YIrSn [Pnma] | r2SCAN | wavelength (dip in reflectance) 600 nm | reflectance (dip in reflectance) 40 %
La2Pd4Ge3Si [P-4m2] | r2SCAN | wavelength (dip in reflectance) 400 nm | reflectance (dip in reflectance) 33 %
Nb2NiTe6 [C2/m] | r²SCAN+rVV10 | wavelength (dip in reflectance) 530 nm | reflectance (dip in reflectance) 38 %
WRh$_{6}$Sn [P4/mmm] | r2SCAN | wavelength (dip in reflectance) 410 nm | reflectance (dip in reflectance) 64 %